compound & space group & theory & remark & result \\
\hline
Hf$_2$Pt$_2$S$_{10}$V & P$\bar{3}$m1, No. 164 & r2SCAN+rVV10 & another spin order may be lower & net magnetic moment 1.01 μB per formula unit \\
BaVC & Cm & r²SCAN & the magnetic order is undecided & magnetic moment 0.10 μB/formula unit \\
Ge$_2$MgSe$_3$ & P$\bar{3}$m1, No. 164 & r²SCAN & - & magnetic moment 0.00 μB per formula unit \\
Hf3OsCu2 & P-3m1 & r²SCAN & - & magnetic moment 0.00 μB per formula unit \\
Ba2Rh4Sn3Sb & P-4m2 & r²SCAN & - & total spin moment 0.24 μB per formula unit \\
CuN$_3$Si$_2$ & Cmc2$_1$, No. 36 & r2SCAN+rVV10 & - & net moment per formula unit 0.00 μB \\
Mn$_5$N$_2$NiSn$_2$ & I4/mmm, No. 139 & PBEsol & doubtful; another spin order may be lower & total magnetic moment per formula unit 4.88 μB \\
WB26N27 & Cm & r²SCAN & the magnetic order is undecided & total spin moment 1.00 μB/formula unit \\
KFeSnO4 & Pnma & PBE+U & - & net moment 0.00 μB/formula unit \\
B$_6$OsW & Imm2, No. 44 & PBE & - & total magnetic moment 0.00 μB per formula unit \\
Nb$_2$O$_9$Sr$_3$V & P$\bar{3}$m1, No. 164 & r²SCAN & other calculations of this phase find no net moment & net moment 2.99 μB/formula unit \\
S$_3$Se$_5$VZr$_3$ & P3m1, No. 156 & r2SCAN+D3(BJ) & another spin order may be lower & net magnetic moment 1.21 μB/formula unit \\
CrNbO$_{10}$Se$_2$ & P4, No. 75 & PBEsol & another spin order may be lower & net moment 1.89 μB/formula unit \\
Cr$_3$Ge$_4$Mo & R3, No. 146 & PBEsol & - & total spin moment 3.1 μB/formula unit \\
Fe$_4$Pd & R$\bar{3}$m, No. 166 & PBEsol & - & magnetic moment per formula unit 11.22 μB \\
CrPbPt$_6$ & P4/mmm, No. 123 & PBEsol & another spin order may be lower & net magnetic moment 2.83 μB per formula unit \\